| compound | space group | functional | remark | result |
|---|---|---|---|---|
| PdPt7Bi2Sb2 | I4/mmm | r²SCAN | - | conventional cell volume (24 atoms) 500.4 Å³ |
| Fe2ZrSi2 | I4/mmm | GGA-PBEsol | - | volume of the unit cell (Z = 2) 134.3 Å³; volume per atom 13.43 Å³ |
| HBO2 | Cmc21 | r2SCAN+rVV10 | - | unit cell volume (16 atoms) 99.20 Å³ |
| Ni9SiSb2 | P4/mmm | r²SCAN | - | unit-cell volume 142.2 Å³; number of formula units Z 1 |
| Fe4Ga2SnGe | I4/mmm | MACE-MPA-0 (machine-learned potential) | doubtful: it relaxed to a cell whose proportions differ from the given one's by over 8% | cell volume 425.8 Å³; number of formula units Z 4 |
| hafnium disulphide | P6_3/mmc | rVV10 | - | unit cell volume 135.5 Å³; number of atoms in the cell 6 |
| WTiSi2 | Pmn2_1 | r²SCAN | - | conventional cell volume 115.5 Å³; number of atoms in the cell 8 |
| ZrSi2-type LuGe2 | - | r²SCAN | - | volume of the unit cell (12 atoms) 239.5 Å³; volume per atom 19.96 Å³ |
| Lu2NbVO8 | I-4m2 | MACE-MPA-0 (machine-learned potential) | - | unit cell volume 330.7 Å³; number of formula units Z 2 |
| CdZn3O4 | Amm2 | r²SCAN | - | volume of the conventional unit cell 216.3 Å³; number of atoms in the cell 16; volume per atom 13.52 Å³ |
| Ca4GdO(BO3)3 | Cm | r²SCAN | - | volume of the conventional unit cell (Z = 2) 449.3 Å³ |
| K3CuO2I | P2_1/m | r²SCAN | - | volume of the unit cell 413.6 Å³; number of formula units Z 2 |
| CaPbP | P-6m2 | GGA-PBE | - | cell volume (Z = 1) 82.23 Å³ |
| La2Sc4InGa5 | I4/mmm | r²SCAN | - | cell volume 522.8 Å³; number of atoms in the cell 24 |
| Ni4ZnB | Immm | r²SCAN | - | volume of the unit cell 244.3 Å³; number of formula units Z 4 |
| HfSiC2 | R3m | GGA-PBE | - | unit cell volume (hexagonal axes, Z = 3) 160.5 Å³ |
| CdI2-type hafnium ditelluride | - | optB88-vdW | - | cell volume V (Z = 1) 95.26 Å³ |
| Sr4Mg5La | P4/mmm | HSE | - | unit cell volume 359.5 Å³; number of formula units Z 1; volume per atom 35.95 Å³ |
| Al5GaNP2As3 | Cm | r²SCAN | - | volume of the unit cell 474.3 Å³; number of atoms in the cell 24; volume per atom 19.76 Å³ |
| InGaAs2 | R-3m | HISS | - | conventional cell volume (hexagonal axes) 613.1 Å³; number of formula units Z 6 |
| Lu3Ta2N5O2 | I4/mmm | r²SCAN | - | volume of the unit cell (24 atoms) 312.5 Å³; volume per atom 13.02 Å³ |
| ZrIrSi | Pnma | r²SCAN | - | cell volume V (12 atoms) 192.5 Å³ |
| Mn4NiAl5 | P4/mmm | r²SCAN | - | unit-cell volume 130.8 Å³; number of atoms in the cell 10; volume per atom 13.08 Å³ |
| ScTaC | F-43m | r²SCAN | - | volume of the unit cell (48 atoms) 732.0 Å³ |
| GaAl3O6 | Cm | GGA-PBE | - | unit cell volume 199.2 Å³; number of formula units Z 2; volume per atom 9.959 Å³ |
| Sc17CO6N10 | C2/m | r²SCAN | - | volume of the unit cell (68 atoms) 767.0 Å³; volume per atom 11.28 Å³ |
| La3Ge5 | Cmcm | r²SCAN | - | volume of the unit cell 766.1 Å³; number of atoms in the cell 32 |
| La2FeTiS6 | Fm-3m | DFT-LDA | - | cell volume V 731.2 Å³; number of atoms in the cell 40; volume per atom 18.28 Å³ |
| HgNb6Te8 | P-3 | r²SCAN | - | unit-cell volume (15 atoms) 372.4 Å³ |
| InGaY4Sb6 | Cm | r2SCAN+SOC | - | unit cell volume 841.1 Å³; number of formula units Z 2 |
| CsMnHP3O10 | C2 | r²SCAN | - | volume of the unit cell (Z = 2) 467.8 Å³ |
| Ag2Cd4InGaSe8 | Amm2 | HSE | - | unit cell volume 890.7 Å³; number of formula units Z 2 |